First-principles data

AlMg₆S₈ [Fm3̄m] was studied in r2SCAN, where its volume of the unit cell equals 1101 Å³ and its number of formula units Z equals 4. KNaYScTe4 [P2/m] was studied in HSE06, where its unit cell volume (8 atoms) equals 261.3 Å³. Within LDA, Ga2Al2As3Sb [Cmm2] is found to have a volume of the unit cell of 379.8 Å³, a number of formula units Z of 2 and a volume per atom of 23.74 Å³. Within PBE, SnMnO₄ [Cmmm] is found to have a unit cell volume (12 atoms) of 132.8 Å³.